r2SCAN+rVV10 predicts that LaZn (Pm-3m, #221) has a volume of the unit cell (2 atoms) of 52.15 Å³.

DFT-HSE06 predicts that Cd3Hg2ZnS6 (P3m1) has a volume of the unit cell (12 atoms) of 296.7 Å³ and a volume per atom of 24.73 Å³.

DFT-PBE gives Ge2SnSiO8 (P1, #1) a volume of the unit cell of 197.8 Å³ and a number of formula units Z of 1.

SevenNet-l3i5 (machine-learned potential) gives Ni8As6BiSb (Fmm2) a volume of the unit cell (Z = 4) of 996.8 Å³ and a volume per atom of 15.57 Å³.

DFT-PBEsol predicts that Ta2MoPt (P4/mmm, #123) has a volume of the unit cell (4 atoms) of 65.47 Å³.

HSE06+D3 predicts that C14H24Si2 (C2/m, #12) has a volume of the unit cell of 781.9 Å³, a number of atoms in the cell of 80 and a volume per atom of 9.774 Å³.

r2SCAN+rVV10 predicts that Rb3Mo2Br9 (P63/mmc, #194) has a volume of the unit cell (28 atoms) of 867.4 Å³.

MACE-MPA-0 (machine-learned potential) predicts that MgCa3O4 (P-43m) has a volume of the unit cell of 133.1 Å³ and a number of formula units Z of 1.

r2SCAN+D3(BJ) gives γ-N (remark: doubtful) a volume of the unit cell of 76.23 Å³ and a number of atoms in the cell of 4.

WC gives beta-cristobalite SiO2 (I-42d, #122) a volume of the unit cell (12 atoms) of 166.8 Å³.

PET-OMat-S (machine-learned potential) gives Sc6Al2CN (Fm-3m, #225) a volume of the unit cell of 712.1 Å³ and a number of atoms in the cell of 40.

BLYP gives SrCaPt2Al6 (Amm2, #38) a volume of the unit cell of 432.3 Å³ and a number of atoms in the cell of 20.

DFT-PBEsol gives Li5AgO4 (C2/m, #12) a volume of the unit cell of 201.8 Å³ and a number of formula units Z of 2.

rSCAN gives TiSO5 (Pnma, #62) a volume of the unit cell of 381.6 Å³, a number of formula units Z of 4 and a volume per atom of 13.63 Å³.

DFT-r2SCAN gives CoIrZnGe (F-43m) a volume of the unit cell of 207.5 Å³ and a number of formula units Z of 4.

DFT-PBEsol gives Pb2HfTiO6 (P4/mmm, #123) (remark: doubtful) a volume of the unit cell of 131.1 Å³ and a number of formula units Z of 1.